First-principles data

DFT-r2SCAN gives Sn4(C2O4)(PO4)2 [No. 14] a hole Frohlich coupling of 5.52 and a mean longitudinal polar phonon of 38 meV. DFT-r2SCAN predicts that LaAl(BO3)2 [R-3] has a hole Frohlich coupling of 7.31 and a mean longitudinal polar phonon of 57 meV.